Computed values

compound & space group & method & result & experimental value \\
\hline
La3Sb3N & C2/m & r2SCAN+rVV10 & energy above hull 43 meV/atom; cohesive energy 5.02 eV/atom; states at Fermi level 0.29 per eV per atom; unenhanced Sommerfeld coefficient 4.83 mJ/(mol K²); density 6.49 g/cm³; formation energy with spin-orbit coupling -1.326 eV/atom & - \\
fcc Co & - & PBEsol, quasi-harmonic to first order, at constant pressure, with the electrons' part, if any & heat capacity at constant pressure at 300 K by PBEsol 24.2 J/(mol K) & Co (P63/mmc): heat capacity 25.3 J/(mol K) (273 to 373 K, mean over 0-100 C) \\